crystal	symmetry	system	method	surface energy [J/m2]
Ag$_{2}$CdGeTe$_{2}$Se$_{2}$	C2	(001) facet, terminated by half a layer of Cd, with Te beneath	r²SCAN+rVV10	0.5